DFT results

| compound | symmetry | expt. | theory | result |
|---|---|---|---|---|
| PaGaI₆ | C2/m, No. 12 | - | DFT-HSE06 | calculated smallest direct band-gap energy E_g,dir 1.84 eV; calculated band-gap energy (incl. SOC) 1.56 eV; calculated minimum vertical band gap in the presence of SOC 1.66 eV |
| AlBi₇Si₈O₂₈ | C2, No. 5 | - | r²SCANh | calculated smallest direct band-gap energy E_g,dir 3.66 eV; calculated band-gap energy (incl. SOC) 3.12 eV; theoretical density 6.28 g cm⁻³; energy above the convex hull of competing phases 73 meV atom⁻¹ |
| Al₂SrBa₂N₄ | Pnma, No. 62 | - | DFT-r2SCAN | calculated smallest direct band-gap energy E_g,dir 2.62 eV |
| rock-salt tin monotelluride | - | band gap = 0.3 eV (NaCl type) | DFT-HSE06 | calculated smallest direct band-gap energy E_g,dir 0.25 eV; calculated band-gap energy (incl. SOC) 0.00 eV |
| PtK₂O₂ | Immm, No. 71 | - | DFT-HSE06 | calculated smallest direct band-gap energy E_g,dir 3.18 eV |
| CrNiRbF₆ | P312, No. 149 | - | DFT-HSE06 | calculated smallest direct band-gap energy E_g,dir 5.75 eV |
| Fe₂GeO₅ | P1̄, No. 2 | - | DFT-HSE06 | calculated smallest direct band-gap energy E_g,dir 3.25 eV |
| Al₂BaSe₄ | I4/m, No. 87 | - | DFT-HSE06 | calculated smallest direct band-gap energy E_g,dir 3.63 eV; calculated band-gap energy (incl. SOC) 3.53 eV |